cubic NaNbO<sub>3</sub> by SCAN0 → unit cell volume 59.93 Å³, number of atoms in the cell 5
rhombohedral Hf<sub>2</sub>Zr<sub>3</sub>P<sub>2</sub>Te<sub>4</sub> in R-3m, no. 166 by r²SCAN+rVV10 → volume of the unit cell (hexagonal axes) 769.2 Å³, number of atoms in the cell 33, volume per atom 23.31 Å³
Na2CuAg3Cl6 in C2 by DFT (PBEsol) → unit cell volume 600.1 Å³, number of atoms in the cell 24, volume per atom 25.00 Å³
bct Sn in I4/mmm, no. 139 by r²SCAN+rVV10 → unit cell volume (2 atoms) 53.80 Å³, volume per atom 26.90 Å³
orthorhombic KHg(OCN)<sub>3</sub> in Pnma, no. 62 by r2SCAN meta-GGA → cell volume 719.0 Å³, number of formula units Z 4
Fe7ZnAs8 in Pbam by r2SCAN meta-GGA → unit-cell volume (32 atoms) 497.0 Å³
cubic Co in Fm-3m, no. 225 by SevenNet-0 (machine-learned potential) → unit-cell volume 43.70 Å³, number of atoms in the cell 4
orthorhombic PdNi<sub>3</sub>Si<sub>4</sub> in Amm2, no. 38 by MACE-MPA-0 (machine-learned potential) → unit cell volume 194.8 Å³, number of atoms in the cell 16
SiSe2 in P-3m1 by DFT-LDA → volume of the unit cell 61.63 Å³, number of atoms in the cell 3
orthorhombic Cu<sub>2</sub>CdGeS<sub>2</sub>Te<sub>2</sub> in Fmm2, no. 42 by SCAN+rVV10 → volume of the unit cell 751.2 Å³, number of formula units Z 4
Cs4Pu3Si4O17 in C2/m by r2SCAN meta-GGA → cell volume V 981.1 Å³, number of atoms in the cell 56
orthorhombic SnSi<sub>3</sub>O<sub>8</sub> in Cmmm, no. 65 by rigid-ion Morse (force field) → cell volume V 220.6 Å³, number of atoms in the cell 24
CaMg2As2O8 in R-3 by r2SCAN meta-GGA → unit cell volume (hexagonal axes) 450.8 Å³, number of formula units Z 3, volume per atom 11.56 Å³
o-HfO<sub>2</sub> in Pca2<sub>1</sub>, no. 29 by DFT (PBEsol) → cell volume 130.7 Å³, number of formula units Z 4, volume per atom 10.90 Å³
cubic Rb<sub>2</sub>HgNiF<sub>6</sub> in Fm-3m, no. 225 by r²SCAN+U → conventional cell volume 633.2 Å³, number of atoms in the cell 40
KTi2NbO6 in C2/m by r2SCAN meta-GGA → cell volume V 516.6 Å³, number of formula units Z 4
tetragonal ZnF<sub>2</sub> by RPBE → volume of the unit cell 76.92 Å³, number of atoms in the cell 6
MgHfZnGa in Pmmm by r2SCAN meta-GGA → volume of the conventional unit cell (Z = 1) 69.29 Å³, volume per atom 17.32 Å³
trigonal TiAlSi in P3<sub>2</sub>12, no. 153 by PET-OMat-S (machine-learned potential) → volume of the conventional unit cell (Z = 3) 138.2 Å³, volume per atom 15.36 Å³
hexagonal InMnO<sub>3</sub> in P6<sub>3</sub>/mmc, no. 194 by DFT (PBEsol) (remark: not the ground state) → unit cell volume (Z = 2) 115.3 Å³
cubic VPd<sub>3</sub> in Pm-3m, no. 221 by SevenNet-0 (machine-learned potential) → unit cell volume 59.46 Å³, number of atoms in the cell 4, volume per atom 14.87 Å³
orthorhombic YF<sub>3</sub> in Pnma, no. 62 by rev-vdW-DF2 → unit cell volume (Z = 4) 193.3 Å³
rhombohedral Mg<sub>4</sub>Pd<sub>3</sub>Cu in R-3m, no. 166 by PET-OMat-S (machine-learned potential) → unit cell volume (hexagonal axes, Z = 3) 385.7 Å³
ScZr2PdCu2Al3 in Amm2 by HSE06 hybrid DFT → volume of the conventional unit cell (18 atoms) 306.4 Å³